{"compound": "cubic scandium indium boride Sc6In2B", "space_group": "Fm-3m, #225", "method": "DFT-r2SCAN", "wavelength (dip in reflectance) [nm]": 490, "reflectance (dip in reflectance) [%]": 42}
{"compound": "Sc8CN3S4", "space_group": "R-3m", "method": "DFT-r2SCAN", "wavelength (dip in reflectance) [nm]": 630, "reflectance (dip in reflectance) [%]": 17}
{"compound": "Cu3GeSeS3", "space_group": "Cm", "method": "DFT-r2SCAN", "wavelength (dip in reflectance) [nm]": 470, "reflectance (dip in reflectance) [%]": 19}
{"compound": "A15 Nb3Pt", "space_group": "Pm-3n", "method": "DFT-r2SCAN", "wavelength (dip in reflectance) [nm]": 580, "reflectance (dip in reflectance) [%]": 64}
{"compound": "orthorhombic Y3RhIr2InSn2", "space_group": "Amm2, #38", "method": "DFT-r2SCAN", "wavelength (dip in reflectance) [nm]": 650, "reflectance (dip in reflectance) [%]": 41}
{"compound": "cubic copper titanium selenide Cu3TiSe4", "space_group": "P-43m, #215", "method": "DFT-r2SCAN", "wavelength (dip in reflectance) [nm]": 390, "reflectance (dip in reflectance) [%]": 24}
{"compound": "hexagonal Hf-Pt-Zn compound Hf3Pt3Zn2", "space_group": "P6_3/mcm, #193", "method": "DFT-r2SCAN", "wavelength (dip in reflectance) [nm]": 390, "reflectance (dip in reflectance) [%]": 42}
{"compound": "orthorhombic zinc rhodium oxide ZnRh3O6", "space_group": "Cmmm, #65", "method": "DFT-r2SCAN", "wavelength (dip in reflectance) [nm]": 610, "reflectance (dip in reflectance) [%]": 20}
{"compound": "Sc2AgZn2", "space_group": "P4/mbm", "method": "DFT-r2SCAN", "wavelength (dip in reflectance) [nm]": 560, "reflectance (dip in reflectance) [%]": 46}
{"compound": "hexagonal Ti-Sn compound Ti2Sn", "space_group": "P6_3/mmc, #194", "method": "DFT-r2SCAN", "wavelength (dip in reflectance) [nm]": 670, "reflectance (dip in reflectance) [%]": 49}
{"compound": "tetragonal Ba-Pd-Zn-Sn compound BaPdZnSn2", "space_group": "P4/nmm, #129", "method": "DFT-r2SCAN", "wavelength (dip in reflectance) [nm]": 470, "reflectance (dip in reflectance) [%]": 42}
{"compound": "hexagonal Sc-Au-Ga compound ScAuGa", "space_group": "P-6m2, #187", "method": "DFT-r2SCAN", "wavelength (dip in reflectance) [nm]": 460, "reflectance (dip in reflectance) [%]": 40}
{"compound": "orthorhombic silver gold tin selenide AgAuSnSe4", "space_group": "Imma, #74", "method": "r2SCAN+rVV10", "wavelength (dip in reflectance) [nm]": 410, "reflectance (dip in reflectance) [%]": 25}
{"compound": "hexagonal Ta4AlC2P", "space_group": "P-6m2, #187", "method": "DFT-r2SCAN", "wavelength (dip in reflectance) [nm]": 530, "reflectance (dip in reflectance) [%]": 46}
{"compound": "monoclinic Y6SiTe5", "space_group": "C2/m, #12", "method": "r2SCAN+rVV10", "wavelength (dip in reflectance) [nm]": 700, "reflectance (dip in reflectance) [%]": 18}
{"compound": "Ca2Ni4GeP3", "space_group": "P-4m2", "method": "DFT-r2SCAN", "wavelength (dip in reflectance) [nm]": 400, "reflectance (dip in reflectance) [%]": 28}
{"compound": "MgHf2Mo", "space_group": "P4/mmm", "method": "DFT-r2SCAN", "wavelength (dip in reflectance) [nm]": 490, "reflectance (dip in reflectance) [%]": 44}
{"compound": "tetragonal V-Cr-Mn compound V3CrMn4", "space_group": "P4/mmm, #123", "method": "DFT-r2SCAN", "wavelength (dip in reflectance) [nm]": 480, "reflectance (dip in reflectance) [%]": 44}
{"compound": "hexagonal Y-Zn-Ga-Sn compound Y3ZnGa3Sn2", "space_group": "P-62m, #189", "method": "DFT-r2SCAN", "wavelength (dip in reflectance) [nm]": 570, "reflectance (dip in reflectance) [%]": 57}
{"compound": "hexagonal Ru-Rh compound Ru3Rh", "space_group": "P-6m2, #187", "method": "DFT-r2SCAN", "wavelength (dip in reflectance) [nm]": 690, "reflectance (dip in reflectance) [%]": 68}
{"compound": "tetragonal Eu4As2O", "space_group": "I4/mmm, #139", "method": "r2SCAN+rVV10", "wavelength (dip in reflectance) [nm]": 700, "reflectance (dip in reflectance) [%]": 23}
{"compound": "tetragonal La-Cu-Ga compound La4CuGa3", "space_group": "P4/mmm, #123", "method": "DFT-r2SCAN", "wavelength (dip in reflectance) [nm]": 630, "reflectance (dip in reflectance) [%]": 60}
{"compound": "tetragonal Ti-Mn-Cu compound Ti3Mn2Cu", "space_group": "P4/mmm, #123", "method": "DFT-r2SCAN", "wavelength (dip in reflectance) [nm]": 470, "reflectance (dip in reflectance) [%]": 41}
{"compound": "cubic Mn-Mo-Al compound Mn2MoAl", "space_group": "Fm-3m, #225", "method": "DFT-r2SCAN", "wavelength (dip in reflectance) [nm]": 620, "reflectance (dip in reflectance) [%]": 46}